compound & space group & case & theory & remark & result & lab value \\
\hline
Au$_{2}$Zn$_{4}$Sn & P4$_{2}$/mnm & - & DFT (r2SCAN) & - & reflectivity at 450 nm 75 %; reflectivity at 550 nm 77 %; reflectivity at 633 nm 78 %; reflectivity at 650 nm 78 % & - \\
ZnAl2Te4 & I-4 & - & r2SCAN+rVV10 & - & shear elastic modulus 22.6 GPa; tensile modulus 56.4 GPa; transverse contraction ratio 0.25; density ρ 4.91 g/cc; bulk modulus B 37.3 GPa; universal anisotropy 0.80 & density 4.95 g/cm³ (defect chalcopyrite, structure uncertain) \\
SrPdPtGa2 & P4/nmm & - & DFT (r2SCAN) & - & PDOS(E$_{F}$) of strontium 4d orbitals per eV per atom of Sr 0.49; PDOS(E$_{F}$) of palladium 4d orbitals per eV per atom of Pd 0.24; PDOS(E$_{F}$) of platinum 5d orbitals per eV per atom of Pt 0.49; PDOS(E$_{F}$) of gallium 4s orbitals per eV per atom of Ga 0.070; PDOS(E$_{F}$) of gallium 4p orbitals per eV per atom of Ga 0.57 & - \\
CaPdO$_{3}$ & Pnma & - & DFT (r2SCAN) & - & electron effective mass m$_{e}$* along the c direction 1.3 mₑ; electron effective mass along the a axis 1.6 mₑ; electron mass parallel to the b-axis 9.9 mₑ & - \\
copper metaborate CuB₂O₄ & - & (110)-oriented surface, O-terminated, with B beneath, from the bulk band edges & DFT (r2SCAN) & - & surface electron affinity χ 6.10 eV & - \\
Y$_{5}$Si$_{4}$ & P2$_{1}$/c & - & DFT (r2SCAN) & - & stiffness coefficient c$_{11}$ 150 GPa; stiffness coefficient c$_{12}$ 47.2 GPa; stiffness coefficient c$_{13}$ 38.2 GPa; stiffness coefficient c$_{22}$ 150 GPa; stiffness coefficient c$_{23}$ 40.9 GPa; stiffness coefficient c$_{33}$ 148 GPa & - \\
C$_{4}$H$_{14}$N$_{2}$O$_{10}$Te$_{2}$V$_{2}$ & P$\bar{1}$ & - & r2SCAN+U+rVV10 & - & distance to the convex hull 170 meV per atom; density ρ 3.07 g/cc; formation energy per atom including spin-orbit coupling -0.907 eV per atom & - \\
Bi$_{2}$(CO$_{3}$)$_{3}$ & I2$_{1}$3 & (110) facet, top layer a half-occupied layer of CO, then O, from the bulk band edges & DFT (r2SCAN) & - & surface electron affinity χ 2.73 eV & - \\
MgBeSe2 & I-42d & - & DFT (r2SCAN) & - & B$_{0}$ 62 GPa & - \\
BaRu2O6 & P-31m & - & DFT (r2SCAN) & - & m$_{e}$* (∥ ab) 19 mₑ; electron effective mass m$_{e}$* along the c direction 3.7 mₑ & - \\
Sr5Sb2O2 & Ima2 & Sn on Sb's site & the study of a defect (r2SCAN+rVV10, against HSE06's band edges, with one trapped carrier's self-interaction removed) & - & defect formation energy for a midgap Fermi level, minimized over the allowed atomic chemical potentials 0.42 eV; defect formation energy E$_{f}$ (most stable site, E$_{F}$ at mid-gap, growth conditions favoring the defect) 0.42 eV & - \\
PbZr3O8 & I-42m & at 300 K & DFT (r2SCAN) & - & median mean free path of heat carriers 1.2 nm; median speed of heat-carrying phonons 2.5 km s⁻¹; κ-weighted median phonon relaxation time 0.42 ps & - \\
Sr$_{2}$CuP$_{2}$ & C2/m & - & DFT (r2SCAN) & - & average Bader charge of Sr 1.40 e; average Bader charge of Cu -0.07 e; average Bader charge of P -1.36 e & - \\
Zr$_{5}$Sb$_{4}$ & P6$_{3}$/mcm & - & DFT (r2SCAN) & - & orientation-averaged linear CTE (100 K) 8.1 ppm/K; orientation-averaged linear CTE (200 K) 10.2 ppm/K; orientation-averaged linear CTE (300 K) 10.8 ppm/K; orientation-averaged linear CTE (400 K) 11.0 ppm/K; orientation-averaged linear CTE (500 K) 11.1 ppm/K; orientation-averaged linear CTE (700 K) 11.3 ppm/K & - \\
α-UH₂O₄ & - & +3% equibiaxial strain in (100) & DFT (r2SCAN) & without LO-TO splitting & highest Γ-point phonon frequency 3597 cm-1 & - \\
Cmcm aluminum titanate (010)/P$\bar{4}$m2 InGaP$_{2}$(100) [zincblende (110)] junction & - & - & r2SCAN+rVV10 with HSE06 band edges & - & barrier height for holes going from Al$_{2}$TiO$_{5}$ to InGaP$_{2}$ -3.77 eV; barrier height for electrons going from InGaP$_{2}$ to Al$_{2}$TiO$_{5}$ -0.828 eV & - \\
Sr$_{7}$CaPt$_{2}$O$_{12}$ & R32 & - & DFT (r2SCAN) & - & electron effective mass m$_{n}$* (density of states) 13 mₑ; effective DOS N$_{c}$ (T = 300 K) 1.2e+21 cm⁻³; splitting between the lowest and second-lowest conduction bands 0.00 eV; hole eff. mass 2.4 mₑ; density-of-states mass m$_{d}$* for holes 2.4 mₑ; effective DOS N$_{v}$ (T = 300 K) 9.5e+19 cm⁻³ & - \\
V2Te3 & C2/m & - & r2SCAN+rVV10 & - & electron occupation of the 3d subshell per vanadium atom 3.9; centre of gravity of the occupied V 3d states with respect to the Fermi energy -1.40 eV; electron occupation of the 5s subshell per tellurium atom 1.8; centre of gravity of the occupied Te 5s states with respect to the Fermi energy -11.40 eV; electron occupation of the 5p subshell per tellurium atom 4.4; centre of gravity of the occupied Te 5p states with respect to the Fermi energy -3.13 eV & - \\
Ca$_{6}$Al$_{2}$O & C2/m & (31$\bar{1}$) facet, top layer Ca, then Ca and Ca & DFT (r2SCAN) & - & specific surface energy 0.60 J/m2 & - \\
C$_{8}$H$_{12}$O$_{5}$ & P$\bar{1}$ & - & hybrid DFT (HSE06) & - & theoretical minimum vertical gap between the valence and conduction bands 4.43 eV; bandgap calculated with spin–orbit coupling (SOC) 4.43 eV & - \\
CsSrSmCl$_{6}$ & P$\bar{3}$1c & - & r2SCAN+rVV10 & - & electron effective mass m$_{n}$* (density of states) 16 mₑ; effective DOS N$_{c}$ (T = 300 K) 1.6e+21 cm⁻³; splitting between the lowest and second-lowest conduction bands 0.00 eV; hole eff. mass 11 mₑ; density-of-states mass m$_{d}$* for holes 15 mₑ; effective DOS N$_{v}$ (T = 300 K) 1.4e+21 cm⁻³ & - \\
CrPd8 & I4/mmm & spins ferromagnetic & DFT (LDA) & doubtful: it includes the strain energy of another functional's geometry & formation energy -0.02 eV per atom & - \\
BaLa$_{2}$PtTe$_{5}$ & P4/mbm & - & r2SCAN+rVV10 & - & effective mass of electrons 0.44 mₑ & - \\
In$_{3}$VO$_{6}$ & R$\bar{3}$ & - & r2SCAN+U with independent particles and r2SCAN+U's gap & - & polarization anisotropy of the absorption onset 0.31 eV; electronic contribution to the relative permittivity at the independent-particle level 4.65; α at λ = 589 nm 0.54 per μm; photovoltaic efficiency limit for an absorber thickness of 30 nm 0.35 % & - \\
(NO$_{2}$)BF$_{4}$ & P2$_{1}$/c & - & r2SCAN+rVV10 & - & bulk modulus divided by modulus of rigidity 2.12; longitudinal sound velocity 3.84 km s⁻¹; shear wave velocity 2.07 km s⁻¹; average sound speed v$_{avg}$ 2.31 km s⁻¹; Θ$_{D}$ 302 K; κ$_{min}$ 0.86 W/mK & - \\
film of I4/mmm indium(110) on P$\bar{3}$m1 SrMg$_{2}$Bi$_{2}$(10$\bar{1}$1) & - & - & r2SCAN+rVV10 with HSE06 band edges & this method failed a lab check: a barrier's change between two metals on one substrate & electron injection barrier 0.712 eV & - \\
RbHgGaF$_{6}$ & P312 & - & DFT-PBEsol & - & lowest zone-centre optic mode frequency (negative when imaginary) 43.91 cm-1; average electronic part of the relative permittivity 2.231; static refractive index n(0) averaged over directions 1.494; extraordinary minus ordinary refractive index -0.112 & - \\
MoSnS$_{2}$Te$_{2}$ & P$\bar{3}$m1 & lattice fixed to that of ZrSnS$_{2}$Te$_{2}$ & r2SCAN+rVV10 & - & reflectivity R(λ = 589 nm) 33.78 %; n at 589 nm 3.309; optical extinction coefficient at a wavelength of 589 nm 1.192; n at 193 nm 1.191; optical extinction coefficient at a wavelength of 193 nm 1.778 & - \\
BaSr$_{2}$Al$_{2}$Sb$_{4}$ & C2/m & - & hybrid DFT (HSE06) & - & theoretical bandgap energy 0.00 eV & - \\
Na$_{2}$YUTe$_{4}$ & P2/m & - & r2SCAN+rVV10 & - & magnetic moment per atom 0.38 μB/atom & - \\
GeSeS & Pmmn & SL with (m, n) = (4, 4) & r2SCAN+D3(BJ) & - & formation energy -0.34 eV per atom & - \\
LaPdAs & I4$_{1}$md & - & DFT-PBEsol & - & elastic stiffness constant C$_{33}$ 191.7 GPa; elastic stiffness constant C$_{44}$ 31.60 GPa; Hill-averaged Poisson ratio 0.343; isotropic aggregate V$_{P}$ 4.384 km s⁻¹; polycrystalline shear wave velocity 2.145 km s⁻¹; Debye characteristic temperature from elastic data 255.9 K & - \\